crystal & space group & functional & remark & result \\
\hline
tetragonal PbBi & No. 123 & r²SCAN+SOC & - & cell volume V (Z = 1) 64.08 Å³ \\
In6Se7 & P21/m & PET-OMat-S (machine-learned potential) & - & conventional cell volume 707.6 Å³; number of formula units Z 2 \\
Zr2RhHg & P4/mmm & HSE06 & doubtful: it relaxed to a cell whose proportions differ from the given one's by over 8% & cell volume 77.77 Å³; number of formula units Z 1; volume per atom 19.44 Å³ \\
monoclinic ordered GaP$_{0.5}$As$_{0.5}$ & No. 11 & GAM & - & cell volume 185.2 Å³; number of atoms in the cell 8 \\
Cu & Fm-3m & PBEsol & - & unit cell volume 45.35 Å³; number of atoms in the cell 4 \\
trigonal AgZn$_3$ScSe$_5$ & No. 156 & r²SCAN+rVV10 & - & unit cell volume (Z = 1) 216.4 Å³ \\
rhombohedral MgSbBr$_6$ & No. 166 & r²SCAN+rVV10 & - & unit cell volume (hexagonal axes, Z = 3) 941.0 Å³ \\
tetragonal SrGe$_3$ & No. 139 & r2SCAN & - & volume of the unit cell (Z = 8) 729.0 Å³; volume per atom 22.78 Å³ \\
monoclinic ScInSi$_2$O$_7$ & No. 5 & SevenNet-0 (machine-learned potential) & - & unit cell volume (Z = 2) 267.2 Å³ \\
tetragonal Au$_2$LiSb & No. 123 & PBEsol & - & unit cell volume (Z = 1) 72.72 Å³; volume per atom 18.18 Å³ \\
tetragonal MgHfIr$_2$ & No. 123 & PET-MAD-S 1.6 (machine-learned potential) & - & cell volume (Z = 1) 64.70 Å³ \\
trigonal ZrGeSiO$_6$ & No. 149 & r2SCAN & - & cell volume (9 atoms) 89.37 Å³ \\
orthorhombic Ti$_3$Mo & No. 74 & r²SCAN+D3(BJ)-ATM+SOC & - & unit cell volume (Z = 4) 260.9 Å³ \\
trigonal BaRhSbO$_6$ & No. 149 & PBEsol & - & cell volume V 137.4 Å³; number of atoms in the cell 9; volume per atom 15.26 Å³ \\
MgLa2SiO6 & I4/m & r2SCAN & - & conventional cell volume (Z = 2) 220.5 Å³ \\
monoclinic Pt$_8$Si$_3$B & No. 8 & r2SCAN & - & unit cell volume (Z = 2) 357.4 Å³ \\
rhombohedral TlNdSe$_2$ & No. 166 & HSE06+D3 & - & unit-cell volume (hexagonal axes) 351.2 Å³; number of atoms in the cell 12 \\
trigonal MgZnNiO$_3$ & No. 156 & r2SCAN & - & conventional cell volume 56.10 Å³; number of atoms in the cell 6 \\
Sc4RuCu2Ga & R-3m & r2SCAN & - & cell volume V (hexagonal axes, Z = 3) 413.7 Å³ \\
ZrW3TiC5 & R3m & PBEsol & - & cell volume V (hexagonal axes, Z = 3) 318.4 Å³ \\
trigonal RaGaO$_6$I & No. 149 & PET-MAD-S 1.6 (machine-learned potential) & - & unit cell volume 138.5 Å³; number of formula units Z 1 \\
monoclinic HfGeO$_4$ & No. 7 & SevenNet-0+D3(BJ) (machine-learned potential) & - & unit cell volume (Z = 2) 126.5 Å³; volume per atom 10.54 Å³ \\
trigonal InGaPAs & No. 156 & PET-MAD-S 1.6 (machine-learned potential) & - & unit cell volume 97.13 Å³; number of atoms in the cell 4 \\
rhombohedral In$_2$Au$_3$P$_5$ & No. 160 & HSE06 & - & unit-cell volume (hexagonal axes, Z = 3) 684.5 Å³; volume per atom 22.82 Å³ \\